First-principles data

Mg₃Fe₂Si₃O₁₂ garnet was studied in r2SCAN+U, where its cell volume equals 1589 Å³ and its number of atoms in the cell equals 160.